Computed values

Compound; Symmetry; Functional; Remark; Result
SrMgCoGa2; #123; PBEsol; -; "volume of the conventional unit cell 101.1 Å³; number of formula units Z 1"
ScHf2P; #62; r2SCAN; -; "volume of the conventional unit cell 313.4 Å³; number of atoms in the cell 16"
Cu2CoGa; Fm-3m; PET-OMat-S (machine-learned potential); -; "volume of the conventional unit cell 193.5 Å³; number of atoms in the cell 16; volume per atom 12.10 Å³"
Fe2NiPt2Cu; #43; r2SCAN; -; "volume of the conventional unit cell 622.1 Å³; number of formula units Z 8"
NbMo; #65; PET-MAD-S 1.6 (machine-learned potential); -; "volume of the conventional unit cell (Z = 2) 67.30 Å³; volume per atom 16.82 Å³"
K3TaNb2O6(BO3)2; #8; r2SCAN; -; "volume of the conventional unit cell 527.2 Å³; number of formula units Z 2"
C12H16NiO2S8; P-1; PET-MAD-S 1.6+D3(BJ) (machine-learned potential); -; volume of the conventional unit cell (Z = 1) 469.8 Å³
Tl3ErI6; C2; r2SCAN+rVV10; -; "volume of the conventional unit cell 877.8 Å³; number of formula units Z 2"
ordered Cd0.375Zn0.625S; #156; PBEsol; -; volume of the conventional unit cell (16 atoms) 339.7 Å³
Zr2V4Fe3C3; #15; r2SCAN; -; "volume of the conventional unit cell 593.3 Å³; number of atoms in the cell 48"
monoclinic Cu2SiS3; -; HSE06; -; volume of the conventional unit cell (24 atoms) 425.4 Å³
LaScGa2; Cmmm; PBEsol; doubtful: it relaxed to a cell whose proportions differ from the given one's by over 8%; "volume of the conventional unit cell 173.0 Å³; number of atoms in the cell 8; volume per atom 21.62 Å³"
Sr2SnZrS2O4; #87; MACE-MPA-0 (machine-learned potential); -; "volume of the conventional unit cell 342.5 Å³; number of formula units Z 2"
ordered Sn0.1Ge0.1Si0.8; #44; PBEsol; -; volume of the conventional unit cell (20 atoms) 430.6 Å³
BaSr3Sn4O12; P4/mmm; r2SCAN; -; "volume of the conventional unit cell 271.2 Å³; number of formula units Z 1"
orthorhombic antiperovskite Ca3NAs; -; SevenNet-0 (machine-learned potential); -; volume of the conventional unit cell (20 atoms) 435.3 Å³
scheelite LuVO4; -; PBEsol; -; "volume of the conventional unit cell 269.7 Å³; number of formula units Z 4; volume per atom 11.24 Å³"
Au7In2Ga2; #12; HSE06; -; "volume of the conventional unit cell 439.8 Å³; number of formula units Z 2; volume per atom 19.99 Å³"
Ga3As2Sb; I-4m2; SevenNet-0 (machine-learned potential); -; "volume of the conventional unit cell (12 atoms) 307.8 Å³; volume per atom 25.65 Å³"
ZnHgV2O7; #5; r2SCAN; -; volume of the conventional unit cell (22 atoms) 291.8 Å³
PbU2O4Cl4; #10; r2SCAN+rVV10; -; "volume of the conventional unit cell 508.4 Å³; number of atoms in the cell 22"
GaAlAsSb; #6; PBE; -; volume of the conventional unit cell (8 atoms) 215.1 Å³
ZnLu2O4; I4/mmm; PET-MAD-S 1.6 (machine-learned potential); -; "volume of the conventional unit cell 165.6 Å³; number of atoms in the cell 14"
NaBa2O; #140; PBEsol; -; volume of the conventional unit cell (Z = 4) 677.1 Å³
Ca3CuAg; P21/m; r2SCAN; -; "volume of the conventional unit cell 279.0 Å³; number of formula units Z 2"
ZnGaPS; #160; PET-MAD-S 1.6+D3(BJ) (machine-learned potential); -; "volume of the conventional unit cell (hexagonal axes) 235.8 Å³; number of atoms in the cell 12; volume per atom 19.65 Å³"
SrLaZnIn; #216; PBEsol; -; "volume of the conventional unit cell 463.0 Å³; number of formula units Z 4; volume per atom 28.94 Å³"
BaAgZn2; #160; r2SCAN+SOC; -; "volume of the conventional unit cell (hexagonal axes, 12 atoms) 307.3 Å³; volume per atom 25.61 Å³"
clinopyroxene-type LiVO3; -; PBEsol; -; volume of the conventional unit cell (40 atoms) 463.6 Å³
HfMo2N3; #12; PBEsol; -; "volume of the conventional unit cell (24 atoms) 249.2 Å³; volume per atom 10.38 Å³"
NiPtS2; #84; r2SCAN+rVV10; -; "volume of the conventional unit cell 251.4 Å³; number of atoms in the cell 16"
chalcopyrite CuGaTe2; I-42d; r2SCAN; -; "volume of the conventional unit cell 437.2 Å³; number of atoms in the cell 16; volume per atom 27.33 Å³"